First-principles data

Ti3MoCo2Si3 [No. 38], Hf substitutional on Ti (Hf_{Ti}) (site 2 of 2), on 1 of 12 sublattice sites by HSE06 → density of states N(E) averaged over approximately EF ± 0.4 eV 0.349 states/eV per atom
AuSn3 [I-42m] by r²SCAN → DOS at EF 0.41 per eV per atom